First-principles data

Formula & Space group & Case & Method & Remark & Grain-interior phonon thermal conductivity parallel to a at 100 nm grain size [W m-1 K-1] & Single-grain lattice thermal conductivity κ$_{l}$ (b axis, 100 nm grain) [W m-1 K-1] & Intragranular κ$_{lat}$ along the c axis (grain size 100 nm) [W m-1 K-1] \\
\hline
rhombohedral NiIrF$_{6}$ & R$\bar{3}$ & at T = 300 K & r2SCAN+U & - & 6.6 & 6.6 & 8.9 \\
TaO2 & I41/a & at 300 K & r2SCAN & - & 4.9 & 4.9 & 7.4 \\
CdCl2 & R-3m & at 300 K & r2SCAN+rVV10 & - & 2.8 & 2.8 & 0.58 \\
rhombohedral NiPtF$_{6}$ & R$\bar{3}$ & at T = 600 K & r2SCAN+U & - & 3.8 & 3.8 & 5.1 \\
GaSbO4 & I41md & at 300 K & r2SCAN & - & 13 & 13 & 16 \\
monoclinic Cu$_{3}$(TeO$_{3}$)$_{2}$Br$_{2}$ & C2/m & at T = 300 K & r2SCAN+rVV10 & - & 1.3 & 2.9 & 0.56 \\
Zn2Al2S5 & P21 & at 300 K & r2SCAN & - & 3.0 & 4.1 & 2.8 \\
trigonal BiRhTiO$_{6}$ & P312 & at T = 600 K & r2SCAN & metallic, and in good metals electrons carry most of the heat; the lattice part leaves out scattering by electrons, so may be too high & 2.2 & 2.2 & 2.1 \\
Sm2O2S & P-3m1 & at 600 K & r2SCAN & - & 5.4 & 5.4 & 3.0 \\
orthorhombic LiFeO$_{2}$ (lithium iron(III) oxide) & Pna2$_{1}$ & at T = 300 K & r2SCAN+U & - & 9.6 & 9.3 & 12 \\
monoclinic BaCuCrTe$_{3}$ & P2$_{1}$/m & at T = 300 K & r2SCAN+rVV10 & - & 0.84 & 2.1 & 0.87 \\
EuClF & P4/nmm & at 600 K & r2SCAN & - & 1.5 & 1.5 & 0.83 \\
monoclinic Sr$_{3}$UZr$_{2}$N$_{6}$ & C2/m & at T = 300 K & r2SCAN & metallic, and in good metals electrons carry most of the heat; the lattice part leaves out scattering by electrons, so may be too high & 5.0 & 4.8 & 4.6 \\
sternbergite (AgFe$_{2}$S$_{3}$) & - & at T = 300 K & r2SCAN & - & 1.2 & 1.0 & 0.41 \\
AgAuGa2O4 & P-6m2 & at 600 K & r2SCAN & - & 7.1 & 7.1 & 5.0 \\
monoclinic CuAl$_{2}$O$_{4}$ (copper aluminate) & Cm & at T = 300 K & r2SCAN & - & 3.5 & 3.4 & 2.5 \\
monoclinic NiCr$_{2}$S$_{4}$ & C2/m & at T = 300 K & r2SCAN & - & 3.0 & 5.8 & 4.1 \\
trigonal Na$_{2}$TiF$_{6}$ (sodium hexafluorotitanate) & P321 & at T = 300 K & r2SCAN & - & 1.1 & 1.1 & 0.95 \\
rhombohedral Ca$_{4}$MgSe$_{5}$ & R$\bar{3}$m & at T = 600 K & r2SCAN+rVV10 & - & 2.7 & 2.7 & 2.8 \\
tetragonal SnSe$_{2}$ (tin diselenide) & I$\bar{4}$2d & at T = 600 K & r2SCAN+rVV10 & - & 0.47 & 0.47 & 0.79 \\
TlNdMo2O8 & P4/nnc & at 300 K & r2SCAN & - & 1.0 & 1.0 & 1.2 \\
monoclinic Zn$_{2}$Sn$_{2}$Sb$_{3}$As & C2 & at T = 600 K & r2SCAN+rVV10 & - & 2.6 & 2.7 & 2.7 \\
monoclinic YZrO$_{3}$ & C2 & at T = 300 K & r2SCAN & - & 2.2 & 2.0 & 2.0 \\
orthorhombic SrLa$_{2}$O$_{4}$ & Pnma & at T = 300 K & r2SCAN & - & 1.2 & 2.2 & 1.1 \\
hexagonal Ba$_{3}$Sr$_{3}$As$_{4}$P$_{2}$ & P$\bar{6}$2m & at T = 300 K & r2SCAN+rVV10 & - & 1.8 & 1.8 & 2.2 \\
monoclinic Sr$_{2}$BiInO$_{6}$ & P2$_{1}$/c & at T = 300 K & r2SCAN & - & 2.5 & 2.4 & 2.6 \\
Ta2Pt3S8 & Pbam & at 300 K & r2SCAN & - & 1.6 & 1.3 & 21 \\
monoclinic Ba$_{2}$MnNbO$_{6}$ & C2/c & at T = 600 K & r2SCAN+U & - & 2.6 & 2.2 & 2.5 \\
monoclinic Rb$_{2}$MnP$_{2}$S$_{6}$ & P2$_{1}$/c & at T = 300 K & r2SCAN+rVV10 & - & 0.97 & 0.38 & 0.56 \\
orthorhombic Bi$_{2}$NiO$_{6}$ & Pnnm & at T = 300 K & r2SCAN+U & - & 4.9 & 10 & 5.3 \\
orthorhombic FeAsP & Pmn2$_{1}$ & at T = 300 K & r2SCAN & - & 29 & 16 & 20 \\
monoclinic YTiO$_{3}$ & Cc & at T = 600 K & r2SCAN+U & - & 2.1 & 2.0 & 2.9 \\